Calculated properties

- Ni(111) on GeO2(110) (rutile structure): r2SCAN+rVV10 with HSE06 band edges Schottky barrier Φ_n 1.29 eV